[PET-OMAD-S (machine-learned potential)] As2Ga5Sb3 (R-3m, rhombohedral): unit cell volume (hexagonal axes) = 639.5 Å³, number of formula units Z = 3
[DFT-LDA] W2CoRu5 (I4/mmm): unit cell volume = 212.1 Å³, number of formula units Z = 2, volume per atom = 13.26 Å³
[MACE-MPA-0 (machine-learned potential)] NbNi2Si4Ta (P4mm, tetragonal): unit cell volume (8 atoms) = 111.3 Å³, volume per atom = 13.92 Å³
[DFT (PBEsol)] TiMo (Cmmm): unit cell volume (4 atoms) = 61.52 Å³
[r2SCAN meta-GGA] Ba8ZrTi7O24 (I4mm): unit cell volume = 1054 Å³, number of formula units Z = 2, volume per atom = 13.18 Å³
[DFT (PBE)] CrFeP2Pd2 (P-62m, hexagonal): unit cell volume = 248.4 Å³, number of atoms in the cell = 18
[r2SCAN meta-GGA] Mo5Nb (C2/m, monoclinic): unit cell volume = 191.6 Å³, number of atoms in the cell = 12
[BEEF-vdW] Ga4Se7Sn (Pc, monoclinic): unit cell volume = 689.0 Å³, number of atoms in the cell = 24, volume per atom = 28.71 Å³
[DFT (PBEsol)] Ruddlesden-Popper Sr2TiO4 (I4/mmm): unit cell volume (Z = 2) = 188.1 Å³
[MS-B86bl] AuB3 (P-6m2, hexagonal): unit cell volume = 37.48 Å³, number of formula units Z = 1
[AM05] Al3MnNi2 (P4/mmm, tetragonal): unit cell volume (Z = 1) = 72.02 Å³, volume per atom = 12.00 Å³
[r2SCAN meta-GGA] CaSiO3 (R-3): unit cell volume (hexagonal axes) = 1194 Å³, number of formula units Z = 18
[DFT (PBEsol)] C4Ta2TiV (Pmmm, orthorhombic): unit cell volume = 82.20 Å³, number of formula units Z = 1
[DFT (PBEsol)] AlCoSi (P2_1/m, monoclinic): unit cell volume (Z = 2) = 80.07 Å³
[r2SCAN meta-GGA] CaIrP (P2_13, cubic): unit cell volume (Z = 4) = 236.4 Å³, volume per atom = 19.70 Å³
[r2SCAN meta-GGA] As3Ga4InP2 (R3m, rhombohedral): unit cell volume (hexagonal axes) = 684.8 Å³, number of atoms in the cell = 30
[DFT (PBE)] rock-salt SrSe (Fm-3m): unit cell volume (8 atoms) = 249.4 Å³
[DFT (PBEsol)] GdKSSe (R3m, rhombohedral): unit cell volume (hexagonal axes, Z = 3) = 325.4 Å³, volume per atom = 27.12 Å³
[r2SCAN meta-GGA] CuLa2PuS5 (Cmc2_1, orthorhombic): unit cell volume = 810.4 Å³, number of atoms in the cell = 36
[DFT (PBEsol)] GeSiSn3 (Pm, monoclinic): unit cell volume = 581.5 Å³, number of formula units Z = 4
[PET-OMat-S (machine-learned potential)] Ir3O8V (Cmmm, orthorhombic): unit cell volume (Z = 2) = 260.4 Å³, volume per atom = 10.85 Å³
[PET-OMAD-S+D3(BJ) (machine-learned potential)] zirconium diselenide (ZrSe2) (P4_2/nmc, tetragonal): unit cell volume (6 atoms) = 134.9 Å³
[HSE06 hybrid DFT] AuHfZr2 (P4/mmm, tetragonal): unit cell volume = 85.67 Å³, number of formula units Z = 1
[r2SCAN meta-GGA] Al3Ni2Y (P6/mmm, hexagonal): unit cell volume = 94.05 Å³, number of formula units Z = 1, volume per atom = 15.68 Å³